Simulation summary

Crystal  Space group  Method  Bulk modulus [GPa]
AlIrRuTi  F-43m  r2SCAN  246